Simulation summary

Calculations on Sc3Cu2Zn (space group P4/mmm) with DFT-r2SCAN yield an energy above hull of 2 meV/atom, a cohesive energy of 3.87 eV/atom, a states at Fermi level of 0.65 per eV per atom, an unenhanced Sommerfeld coefficient of 9.24 mJ/(mol K²) and a density of 5.19 g/cm³.